Task: estimate the DFT-r2SCAN result for La2O2Te (space group I4/mmm).
Answer: quadrupole coupling size (O) 0.337 MHz, highest NQR line (O) 0.101 MHz, field gradient Vzz (Te) -0.111 ×10²¹ V/m² and field gradient's asymmetry (Te) 0.00

Q: What does r²SCAN+SOC give for SrCa2PN (space group P4/mmm)?
A: The valence spin splitting is 0.00 meV, the valence spin splitting coefficient α is 0.00 eV Å, the conduction spin splitting is 0.00 meV and the conduction spin splitting coefficient α is 0.00 eV Å.

Q: What does r²SCAN+rVV10 give for C11H13ClN2O5S (space group P-1)?
A: The mean Bader basin volume (C) is 9.1 Å³, the mean Bader basin volume (H) is 6.1 Å³, the mean Bader basin volume (O) is 16.3 Å³, the mean Bader basin volume (N) is 9.0 Å³, the mean Bader basin volume (S) is 5.5 Å³ and the mean Bader basin volume (Cl) is 29.1 Å³.

Q: What does DFT-r2SCAN give for Hf2Cu2Ga3 (space group Cmcm)?
A: The resistivity times mean free path along worst axis is 43.8 ×10⁻¹⁶ Ω m².

Q: What does DFT-PBEsol give for BaAu2SnO2Se2 (space group C2)?
A: The lowest optical phonon at the zone centre (negative if imaginary) is 22.37 cm⁻¹, the mean electronic relative permittivity is 5.832 and the long-wavelength refractive index (mean over directions) is 2.415.

Task: estimate the DFT-r2SCAN result for V2RhPd (space group P4/mmm).
Answer: states at the Fermi level 0.81 per eV per atom

Q: What does DFT-HSE06 give for Li4Y3MnSe8 (space group R-3m)?
A: The computed gap of one spin is 2.43 eV.

Task: estimate the DFT-HSE06 result for the nickel 2p3/2 core state in nickel(II) oxide (space group Fm-3m).
Answer: binding energy from the valence band top 851.10 eV

Q: What does DFT-r2SCAN give for copper disulfide (space group Pnnm)?
A: The resistivity at 300 K (a) is 17 μΩ cm, the resistivity at 300 K (b) is 25 μΩ cm and the resistivity at 300 K (c) is 24 μΩ cm.

Task: estimate the DFT-HSE06 result for Zr5Ir (space group Cmmm) (lattice fixed to that of Nb5Ir) (remark: without LO-TO splitting).
Answer: highest zone-center phonon 244 cm-1

Task: estimate the DFT-PBEsol result for LaYIr2B2N2 (space group P4mm).
Answer: elastic constant C33 354.1 GPa, elastic constant C44 85.78 GPa, Poisson's ratio (Hill average) 0.312, longitudinal speed of sound in a polycrystal 5.672 km/s, transverse speed of sound in a polycrystal 2.966 km/s and elastic Debye temperature 416.6 K

Q: What does DFT-r2SCAN give for NZP-type RbTi2(PO4)3 (at 300 kelvin)?
A: The lattice thermal conductivity within one 100 nm grain (a) is 1.8 W/(m K), the lattice thermal conductivity within one 100 nm grain (b) is 1.8 W/(m K) and the lattice thermal conductivity within one 100 nm grain (c) is 2.3 W/(m K).

Task: estimate the DFT-r2SCAN result for Li3La3InSi2 (space group P-62m).
Answer: interband ε2 (3 eV) 11 and interband ε2 (5 eV) 4.2

Task: estimate the PBE0 result for a Zn dopant on an In site adjacent to a Zn dopant on an In site in c-indium(III) oxide (remark: the host may rearrange around Zn_In–Zn_In(+2); the host may rearrange around Zn_In(+1)).
Answer: binding energy (positive if they attract) (Zn_In(+1) + Zn_In(+1) → Zn_In–Zn_In(+2)) 1.02 eV

Task: estimate the DFT-r2SCAN result for Y3MgAl (space group Cmcm).
Answer: states at the Fermi level 0.58 per eV per atom

Task: estimate the DFT-r2SCAN result for Ca3Si2P4 (space group P21/c).
Answer: highest polar longitudinal frequency 516 cm-1